Crystal  Symmetry  Case  Functional  Remark  Result
CGe2Si  Pmm2  +1.5% equibiaxial strain in (001)  PET-MAD-S 1.6 (machine-learned potential)  doubtful: it relaxed to a cell whose proportions differ from the given one's by over 8%  strain energy per atom 4.127 meV per atom; mean biaxial stress (tension positive) 2.740 GPa
S2Se4SnZr2  P3m1  under uniaxial strain of +2.4% in the [11-20] direction  r2SCAN+D3(BJ)  -  strain energy per atom 4.859 meV per atom; uniaxial stress σ (positive in tension) 2.568 GPa
Cl4In2RbTl  P2/m  +3.6% equibiaxial strain in (010)  DFT-LDA  -  strain energy per atom 7.709 meV per atom; mean biaxial stress (tension positive) 1.090 GPa
SnCd4Se5  I-4  +3% biaxial strain in the (001) plane, other dimensions held  DFT-LDA  -  strain energy per atom 16.61 meV per atom; mean biaxial stress (tension positive) 2.835 GPa
HgTe  F-43m  -3% biaxial strain in the (110) plane  DFT (PBEsol)  -  strain energy per atom 13.06 meV per atom; mean biaxial stress (tension positive) -2.035 GPa
zinc-blende ZnSe  F-43m  [110]–[001] shear strain: +1.12%  DFT (PBEsol)  -  strain energy per atom 0.356 meV per atom; shear stress component 0.444 GPa
AsIn7N2P4  R3m  under uniaxial strain of -2.25% in the [11-20] direction  DFT (PBEsol)  -  strain energy per atom 3.000 meV per atom; uniaxial stress σ (positive in tension) -1.733 GPa
phosphorus (P)  Amm2  +2% equibiaxial strain in (001)  r2SCAN+D4  -  strain energy per atom 6.063 meV per atom; mean biaxial stress (tension positive) 2.229 GPa
tetragonal barium tungstate  -  -2% equibiaxial strain in (001)  PET-MAD-S 1.6 (machine-learned potential)  -  strain energy per atom 4.677 meV per atom; mean biaxial stress (tension positive) -2.278 GPa
CoFeTiV  F-43m  -0.8% equibiaxial strain in (001)  MACE-MPA-0 (machine-learned potential)  -  strain energy per atom 0.672 meV per atom; mean biaxial stress (tension positive) -1.056 GPa